Crystal, Symmetry, System, Theory, Remark, Result, experiment
Lu₄Se₅S, P1̄, at the lattice parameters of Y₄Se₅S, TPSSh, -, calculated E_gap 2.02 eV, -
Sr₃Fe₂O₅, Cmmm, "(041)-oriented surface, terminated by half a plane of O, with SrO beneath, from the bulk band edges", HSE06, -, E_vac − E_VBM 4.02 eV, -
SnSe₂/GeI₂ van der Waals heterostructure, -, -, r2SCAN+rVV10 with HSE06 band edges, this method failed a lab check: barrier for holes, VBO (bottom layer − the top layer) 0.210 eV, -
SrAg2AlSe4, I222, -, r2SCAN+rVV10, "metallic, and in good metals electrons carry most of the heat", bulk modulus divided by modulus of rigidity 2.72; P-wave velocity V_P 3.74 km s⁻¹; transverse speed of sound 1.86 km s⁻¹; average sound velocity 2.09 km s⁻¹; Debye characteristic temperature 215 K; minimum lattice contribution to the thermal conductivity 0.50 W m⁻¹ K⁻¹, -
CuAu-ordered copper indium sulfide, -, "(001) biaxial strain, ε = +1.6%", LDA, -, ΔE vs. the undeformed cell 2.589 meV per atom; average in-plane stress (σ_xx + σ_yy)/2 (tensile > 0) 1.298 GPa, -
K₂AgIrBr₆, R3̄, -, r2SCAN+rVV10, -, splitting of the top two valence bands 0.08 eV, -
MgB2O4, Cccm, -, r2SCAN, -, lowest ω_opt(Γ) (< 0 if imaginary) 86.96 cm⁻¹; mean high-frequency relative permittivity 2.828; mean long-wavelength refractive index 1.682, "MgB2O4 (phase not stated): refractive index 1.605 (at 589 nm, least principal value)"
C₈H₂₄N₆NiO₄, P1̄, -, r2SCAN+rVV10, -, net magnetization 0.069 T, -